Crystal, Symmetry, Theory, Cell volume [Å³], Number of atoms in the cell
Ti3RuCu2, "P4/mmm, tetragonal", r2SCAN, 86.28, 6